Task: estimate the HSE result for RuGe2 (space group Cmce).
Answer: unit-cell volume 381.6 Å³ and number of formula units Z 8

Task: estimate the GGA-PBEsol result for CoNiZrSi₂ (space group F222, no. 22).
Answer: conventional cell volume 795.7 Å³ and number of formula units Z 12

Q: What does GFN1-xTB (tight binding) give for ZrTi₃O₈ (space group Cm, no. 8)?
A: The unit cell volume is 272.7 Å³ and the number of formula units Z is 2.

Task: estimate the PET-OMat-S (machine-learned potential) result for FeSi₂ (iron disilicide) (space group P6/mmm, no. 191).
Answer: unit cell volume (Z = 1) 39.08 Å³

Task: estimate the EAM (force field) result for TiWAl₄ (space group Amm2, no. 38).
Answer: conventional cell volume 204.5 Å³ and number of atoms in the cell 12

Q: What does r²SCAN give for SrCaCdAsSb (space group Cmc2₁, no. 36)?
A: The unit-cell volume (20 atoms) is 591.5 Å³.

Q: What does DFT-LDA give for CdSnTeO₆ (space group P312, no. 149)?
A: The unit-cell volume (Z = 1) is 110.9 Å³.

Q: What does r²SCAN give for TmHfNi₄ (space group F-43m, no. 216)?
A: The volume of the unit cell is 334.1 Å³ and the number of formula units Z is 4.

Q: What does GGA-PBEsol give for antiperovskite La₃InO (space group Pm-3m, no. 221)?
A: The volume of the unit cell (Z = 1) is 126.1 Å³ and the volume per atom is 25.21 Å³.

Task: estimate the DFT-LDA result for Mg₃HgZn₂S₂Se₄ (space group P1, no. 1).
Answer: unit cell volume (12 atoms) 284.6 Å³ and volume per atom 23.71 Å³

Q: What does r²SCAN give for BaSrPBr (space group R3m, no. 160)?
A: The unit cell volume (hexagonal axes, Z = 3) is 416.5 Å³ and the volume per atom is 34.71 Å³.

Q: What does r²SCAN give for BaWO₄ (barium tungstate) (space group Cmcm, no. 63)?
A: The cell volume V is 462.0 Å³ and the number of formula units Z is 4.

Task: estimate the B3LYP result for Y₄ScIn₃(AsO₄)₈ (space group I-42m, no. 121).
Answer: cell volume (Z = 2) 1236 Å³ and volume per atom 12.87 Å³

Task: estimate the GGA-PBEsol result for Ni₃Ag₂PtCu₉ (space group Cm, no. 8).
Answer: unit cell volume (30 atoms) 367.7 Å³

Q: What does GGA-PBE give for SnGeSi (space group Imm2)?
A: The cell volume V (Z = 4) is 317.7 Å³ and the volume per atom is 26.47 Å³.

Q: What does r²SCAN give for PrPdCd4 (space group Cmcm)?
A: The unit cell volume is 551.0 Å³ and the number of atoms in the cell is 24.